Simulation summary

Ti3CuO (space group Cmcm, #63)
functional: r2SCAN+rVV10
cell volume: 257.4 Å³
number of atoms in the cell: 20
volume per atom: 12.87 Å³

Rb4InNp3S8 (space group R-3m)
functional: r2SCAN+rVV10
unit cell volume (hexagonal axes, 48 atoms): 1340 Å³
volume per atom: 27.92 Å³